crystalline Ti3W on amorphous HfO2 with 4.5 O/nm² between them by r2SCAN with HSE06 band edges (remark: a learned potential made the glass; doubtful) → p-SBH 4.136 eV
BPbSc₃ (Pm3̄m), n-type conduction by HSE06+SOC → largest ratio of power factor to scattering time at 300 K 2.4 ×10¹⁰ W/(m K² s), largest ratio of power factor to scattering time at 600 K 6.9 ×10¹⁰ W/(m K² s), largest ratio of power factor to scattering time at 900 K 7.8 ×10¹⁰ W/(m K² s)
AuSmSn (P6₃mc) by r2SCAN+SOC (remark: The undoped crystal's own electrons and holes change the coefficient by 10 μV/K or more up to 10²⁰ per cm³ at 300 K, up to 10²⁰ at 600 K and up to 10²⁰ at 900 K, and the second set's often at heavier doping and lower temperature too. Those values, of which some even have their sign reversed, hang on the overlap, and on giving electrons and holes the same relaxation time. r2SCAN can close a real gap. In the DFT code and without spin-orbit coupling, HSE06 gives these bands no gap) → undoped a-axis Seebeck coefficient at 300 K -12 μV K⁻¹, undoped a-axis Seebeck coefficient at 600 K -8 μV K⁻¹, undoped a-axis Seebeck coefficient at 900 K -4 μV K⁻¹, Seebeck tensor component Scc at 300 K without doping -67 μV K⁻¹, Seebeck tensor component Scc at 600 K without doping -81 μV K⁻¹, Seebeck tensor component Scc at 900 K without doping -82 μV K⁻¹
Fe2TeO6 (P42/mnm) by r2SCAN+U → pressure derivative of the band gap 18.8 meV/GPa, calculated hydrostatic deformation potential of the gap (dE_g/dlnV) -3.77 eV, calculated slope of the minimum direct gap vs. ln(V/V0) -2.89 eV, slope of ln(magnetic moment) vs. ln(volume) 0.09, K 201 GPa
CaIr₂Zr₂ (I4/mmm), -1.5% biaxial strain in the (001) plane by hybrid DFT (HSE06) → atomic volume 22 A^3/atom
C₂₆H₂₀N₂O₄Se₄ (C2/c) by rVV10 (remark: without LO-TO splitting) → ω_max(Γ) 3122 1/cm
Fe₂GaY₆ (Immm) by DFT (r2SCAN) → compression modulus 54 GPa
In₂STe₂ (I4₁md) by r2SCAN+rVV10 → principal component of the electric field gradient at the sulfur site -14.2 ×10²¹ V/m², asymmetry parameter η of the S EFG tensor 0.60, modulus of the sulfur nuclear quadrupole coupling e²Qq/h 23.9 MHz, highest zero-field quadrupole resonance frequency of the S nuclei 12.6 MHz
Mg2Sc2O5 (P63/mmc) by DFT (PBEsol) → atomic volume 12 A^3/atom
ZnC2O4·2H2O (C2/c) by r2SCAN+rVV10 → elastic constant C11 23.3 GPa, elastic constant C12 16.3 GPa, elastic constant C13 16.4 GPa, elastic constant C22 172 GPa, elastic constant C23 38.6 GPa, elastic constant C33 107 GPa
H₆Li₂Pt (Fm3̄m), cadmium atom occupying a lithium lattice site, in equilibrium with the phases into which the crystal would decompose by r2SCAN with HSE06 band edges → E_f(q = +1, EF = E_VBM) -1.55 eV, E_f(q = 0, EF = E_VBM) 2.31 eV
MoV₆W (P4/mmm) by PET-OMAD-S (machine-learned potential) → lowest ω_opt(Γ) (< 0 if imaginary) 119.0 1/cm
Th₃Y (C2/m) by the bands' velocities (r2SCAN, with PBEsol's spin-orbit correction) → unscreened plasma frequency (r2SCAN, spin-orbit corrected where applicable) 4.37 eV
HfMo₂O₆ (P4₂/mnm) by DFT (r2SCAN) → maximum on-site magnetic moment 1.13 μB, μ0M 0.44 T, magnitude of the spin polarisation P at the Fermi energy 100 %, energy of the lowest non-ferromagnetic order relative to the ferromagnetic state 27 meV per magnetic atom
In₃Sb₂ (P3̄m1), antimony-121 Mössbauer spectra by r2SCAN+rVV10 → Sb isomer shift δ (vs. InSb) -1.21 mm/s, quadrupolar coupling constant at the Sb nucleus 2.31 mm/s, principal component of the electric field gradient at the antimony site -5.27 ×10²¹ V/m², asymmetry parameter η of the Sb EFG tensor 0.00
Ag₃Ba₃InTe₆ (Cmc2₁) by r2SCAN+rVV10 shifted to the HSE06 gap → calculated excess of the optical onset over the energy gap 0.25 eV, absorption threshold for vertical transitions at α = 10 μm⁻¹ 2.42 eV, coefficient of direct absorption for 589 nm light 5.0 per μm, photovoltaic efficiency limit of a 0.5 μm film from direct optical transitions 27.6 %
ZnInGaS4 (I-4) by DFT (r2SCAN) → ρ_calc 3.94 g/cm³, formation energy ΔEcp relative to the most competing phases 3 meV/atom, atomisation energy per atom 3.50 eV atom⁻¹
orthorhombic YCuS₂(100) on top of tetragonal HgCdTe₂(001) [zincblende (100)] by r2SCAN+rVV10 with HSE06 band edges → VBM of YCuS₂ relative to HgCdTe₂ -1.25 eV, CBM of YCuS₂ relative to HgCdTe₂ 0.97 eV
H₃NaRa (Pm3̄m) by hybrid DFT (HSE06) → calculated band gap Eg 3.2 eV
Fe₁₄IrV (Cmmm) by r2SCAN+SOC → spin-only magnetisation 2.13 T
Ce₅Hf₂O₁₂ (C2/m) by hybrid DFT (HSE06) → maximum absolute local magnetic moment on Ce (atomic-sphere integration) 0.94 μB
B₆O₁₃Zn₄ (I4̄3m) by G0W0 with the Bethe-Salpeter equation (from r2SCAN) → G0W0-BSE energy of the first direct exciton 6.00 eV, calculated excitonic binding energy entering the optical bandgap 0.75 eV
AgAuCuMg₃Y₃ (P6̄) by DFT (r2SCAN) (remark: metallic, and in good metals electrons carry most of the heat) → K/μ 2.68, longitudinal wave velocity 4.15 km s⁻¹, transverse speed of sound 2.07 km s⁻¹, Debye sound velocity vD 2.32 km s⁻¹, Debye temperature 245 K, theoretical minimum κL 0.58 W/(m·K)
Ba5In5O12 (P-1) by DFT (r2SCAN) → formation energy -2.2 eV atom⁻¹